Compound; Symmetry; Case; Functional; Result
LaNiIrSnP; P4/nmm; -; r²SCAN; mean interband ε2 from 800 to 2500 nm 18
ZnO; -; substitutional phosphorus impurity at the oxygen site; HSE06; "zero phonon line (hole capture at charge -1) 1.74 eV; mean phonon energy (hole capture at charge -1) 53 meV"
La2CF2; P-3m1; -; r²SCAN; bulk modulus 101 GPa
HfCoZn3; P21/m; -; r²SCAN; "interband ε2 (3 eV) 16; interband ε2 (5 eV) 8.8"